1. BiPd₂Sc₅ in I4/mcm: r2SCAN perceptual lightness L* 70, redness (a*) 8, b* 1, CIELAB chroma 8